crystal & space group & method & calculated excess of the least direct gap over the band gap by G0W0, before the exciton [eV] \\
\hline
MgInGaSe4 & I-4 & G0W0 from r2SCAN & 0.00 \\